Calculated properties

With r2SCAN+rVV10 with HSE06 band edges, we obtain for the 1L-α-In₂Se₃ (tetrahedral In down)/Co(0001) interface (remark: the sheet didn't stay whole; this method failed a lab check: a barrier's change between two contacts, against spectra) an electron barrier of -0.042 eV and a hole barrier of 1.58 eV. With r2SCAN with HSE06 band edges, we obtain for V3Rh on AlGaN2(000-1) (remark: this method failed its lab check) an electron barrier of 2.05 eV and a hole barrier of 2.13 eV. Calculations on ErSi on Si(110), with Se segregation with r2SCAN with HSE06 band edges (remark: this method failed its lab check; 4f levels left out) yield an electron barrier of 0.50 eV and a hole barrier of 0.61 eV. With r2SCAN+rVV10 with HSE06 band edges, we obtain for a PtSe₂(0001) [P-3m1] contact to SrMg₂As₂(0001) [P-3m1] (remark: this method failed a lab check: a barrier's change between two metals on one substrate) an electron barrier of 1.70 eV and a hole barrier of 0.16 eV. Calculations on the interface between Os(0001) and AlN(10−10) (wurtzite type) with r2SCAN+rVV10 with HSE06 band edges yield an electron barrier of 3.35 eV. Calculations on Ni2B on InGaP2(001) with r2SCAN with HSE06 band edges (remark: this method failed its lab check) yield an electron barrier of 0.87 eV and a hole barrier of 0.86 eV. With r2SCAN with hybrid band edges, we obtain for a-Sr₀.₇Ga₀.₃O₁.₁₅ on a GaN substrate (remark: a learned potential made the glass; this method failed a lab check: barrier for electrons) an electron barrier of 1.548 eV. Calculations on a Mo₃Ga(110) [Pm-3n] contact to CuAlSe₂(101) [I-42d] with r2SCAN+rVV10 with HSE06 band edges (remark: this method failed a lab check: a barrier's change between two metals on one substrate) yield an electron barrier of 1.13 eV and a hole barrier of 1.18 eV.